Computed values

- SeO2 in Aea2: G0W0+BSE ground-state direct-exciton binding energy 1.633 eV, photon energy of the first optically allowed exciton resonance 3.268 eV, 589 nm refractive index with excitonic contributions included 2.000 [measured: SeO2 (P42/mbc): refractive index 1.76 (at 589 nm)]